First-principles data

Task: estimate the r²SCAN result for Ti3S4 [C2/m].
Answer: plasma frequency 2.47 eV, rms Fermi velocity 2.85 ×10⁵ m/s, resistivity times mean free path 25.4 ×10⁻¹⁶ Ω m², lowest plasma frequency 2.04 eV, highest plasma frequency 2.88 eV and resistivity times mean free path along best axis 19.6 ×10⁻¹⁶ Ω m²

Q: What does r²SCAN give for AgPdSr2N [P4/mmm]?
A: The plasma frequency is 2.92 eV, the rms Fermi velocity is 4.64 ×10⁵ m/s, the resistivity times mean free path is 29.0 ×10⁻¹⁶ Ω m², the lowest plasma frequency is 2.37 eV, the highest plasma frequency is 3.78 eV and the resistivity times mean free path along best axis is 18.2 ×10⁻¹⁶ Ω m².